DFT results

With HSE, we obtain for the (100) surface of tetragonal CaZn<sub>2</sub>Si<sub>2</sub> (#139) (slab thickness = 8.3 Å) (remark: doubtful: it includes the strain energy of another functional's geometry) a surface energy per unit area of 0.88 J m⁻².

With MACE-MPA-0 (machine-learned potential), we obtain for the (110) surface of cubic NaBa<sub>2</sub>O<sub>6</sub>I (#225) (slab thickness = 11.7 Å) a surface energy per unit area of 0.89 J m⁻².

Calculations on the (101) surface of Ga2GeTe (I-42d) with r2SCAN+rVV10 (remark: may be polar) yield a surface energy per unit area of 0.84 J m⁻².

With r2SCAN+rVV10, we obtain for the (331) surface of cubic ZnPo (#216) (remark: may be polar) a surface energy per unit area of 0.48 J m⁻².

With TM, we obtain for the (111) surface of Cu2P (Fm-3m) (15.6 Å film) (remark: doubtful: it includes the strain energy of another functional's geometry) a surface energy per unit area of 0.92 J m⁻².

Calculations on the (001) surface of orthorhombic Ba<sub>2</sub>CdTe<sub>3</sub> (#62) with r2SCAN+rVV10 yield a surface energy per unit area of 0.44 J m⁻².

With GGA-PBEsol, we obtain for the (100) surface of monoclinic BaPt<sub>2</sub>GeBi (#11) (slab thickness = 9.5 Å) a surface energy per unit area of 0.69 J m⁻².

Calculations on the (11-20) surface of trigonal NbW<sub>4</sub>Mo (#156) (slab thickness = 6.7 Å) with MS-B86bl (remark: doubtful: it includes the strain energy of another functional's geometry) yield a surface energy per unit area of 3.35 J m⁻².